| compound | space group | method | result |
|---|---|---|---|
| AuRuF₇ | P2₁/c, No. 14 | HSE06+D3 | unit cell volume 540.7 Å³; number of formula units Z 4 |
| K | Im-3m | r²SCAN | unit cell volume (2 atoms) 152.9 Å³ |
| ScIrGe | Ima2, No. 46 | r²SCAN | cell volume 588.2 Å³; number of atoms in the cell 36; volume per atom 16.34 Å³ |
| Cs2Y2Ti3O10 | P21/c | r2SCAN+U+rVV10 | unit cell volume 473.3 Å³; number of atoms in the cell 34 |
| Hg₆ZnSeTe₆ | R3m, No. 160 | GGA-PBEsol | conventional cell volume (hexagonal axes) 1379 Å³; number of formula units Z 3 |
| Ca₂SeH₂ | P-3m1, No. 164 | MACE-MPA-0 (machine-learned potential) | unit cell volume 95.87 Å³; number of formula units Z 1; volume per atom 19.17 Å³ |
| W6Mo | C2/m | EAM (force field) | unit cell volume 222.1 Å³; number of atoms in the cell 14 |
| RaSr₂Hg₆As₆ | P-31m, No. 162 | MS0 | cell volume (Z = 1) 404.2 Å³; volume per atom 26.95 Å³ |
| PbTiO₂Se | P4/mmm, No. 123 | GGA-PBEsol | volume of the unit cell (Z = 1) 80.76 Å³ |
| GaAlSb₂ | P2/m, No. 10 | PET-OMAD-S (machine-learned potential) | unit cell volume 234.3 Å³; number of formula units Z 2 |
| MgCa2ZnO4 | Pmm2 | r2SCAN+D3(BJ) | cell volume V 110.9 Å³; number of formula units Z 1 |
| ordered PtAl₀.₇₅Ga₀.₂₅Ge | P-43m, No. 215 | PET-MAD-S 1.6 (machine-learned potential) | unit cell volume 208.6 Å³; number of atoms in the cell 12 |